Simulation summary

When FeLiCl6 (P-1, no. 2) (same cell size and shape as LiRuCl6) is calculated with M08-SO, the maximum spin magnetic moment on a single atom is 3.687 μ_B.